r²SCAN+rVV10 shifted to the HSE06 gap gives Cs₂Li₂PbBr₆ [C2/m] a direct-transition absorption onset at α = 1 × 10⁴ cm⁻¹ of 4.67 eV, a calculated absorption onset relative to the band gap of 0.26 eV, a direct-transition absorption onset at α = 10 × 10⁴ cm⁻¹ of 4.81 eV, a 589 nm absorption coefficient due to k-conserving transitions of 0.00 per μm and a η_max of an ideal 0.5 μm thick solar cell (direct transitions only) of 0.0 %.